Calculations on Ce3Pa17 (P4/mmm) with DFT-r2SCAN yield a unit-cell volume of 490.0 Å³ and a number of atoms in the cell of 20. With DFT-PBEsol, we obtain for Si₄Ge₃C (#8) a unit-cell volume of 287.8 Å³, a number of atoms in the cell of 16 and a volume per atom of 17.99 Å³. With DFT-r2SCAN, we obtain for InAu₃Na₂ (#194) a unit-cell volume (12 atoms) of 254.0 Å³. Calculations on Cu₂ZnGeSe₄ (copper zinc germanium selenide) (#82) with DFT-HSE06 yield a unit-cell volume (Z = 2) of 354.2 Å³.